Calculated properties

Q: What does rVV10 give for SbAgSe$_2$ (R$\bar{3}$m)?
A: The volume is 24.9 Å³ per atom.

Task: estimate the r2SCAN+U, at the ground state's structure result for Rb$_4$Gd$_2$MgHfO$_8$ (Cmcm).
Answer: estimated depth of Ce³⁺'s 5d level below the conduction band 0.25 eV